GFN1-xTB (tight binding) gives trigonal W2Mo2S7Se (#156) (biaxially strained by -0.75% in the (0001) plane) (remark: doubtful: it relaxed to a cell whose proportions differ from the given one's by over 8%) a lowest optical phonon at the zone centre (negative if imaginary) of 14.55 cm⁻¹.
MACE-MPA-0 (machine-learned potential) predicts that Zr3Zn2In (P4/mmm) has a lowest optical phonon at the zone centre (negative if imaginary) of 73.27 cm⁻¹.
SevenNet-l3i5 (machine-learned potential) predicts that orthorhombic Ba2As2O7 (#74) has a lowest optical phonon at the zone centre (negative if imaginary) of -136.7 cm⁻¹.
DFT-PBEsol gives hexagonal Zr2TiN (#194) a lowest optical phonon at the zone centre (negative if imaginary) of 49.71 cm⁻¹.
DFT-PBEsol predicts that In2Al2As3P (Amm2) has a lowest optical phonon at the zone centre (negative if imaginary) of 45.60 cm⁻¹, a mean lattice thermal conductivity at 300 K of 17.21 W/(m K) and a mean lattice thermal conductivity at 300 K with a single isotope of each element of 17.25 W/(m K).
DFT-r2SCAN gives NbMoCN (R3m) (at 2.5 GPa) a lowest optical phonon at the zone centre (negative if imaginary) of 163.8 cm⁻¹.
DFT-r2SCAN gives tetragonal FeAu2Cu (#123) a lowest optical phonon at the zone centre (negative if imaginary) of 65.81 cm⁻¹.
DFT-r2SCAN gives Ta3Cu2 (I4/mmm) (on the lattice of V3Cu2) a lowest optical phonon at the zone centre (negative if imaginary) of 130.8 cm⁻¹.